According to r²SCAN, LaRh2GaSb (P4/nmm) has an energy above the hull (EAH) of 50 meV/atom, an E_coh of 4.95 eV/atom, a N(E_F) of 0.87 per eV per atom, a bare electronic specific heat coefficient γ of 10.20 mJ/(mol K²), a theoretical density of 8.80 g/cm^3 and a formation energy with SOC of -0.913 eV/atom.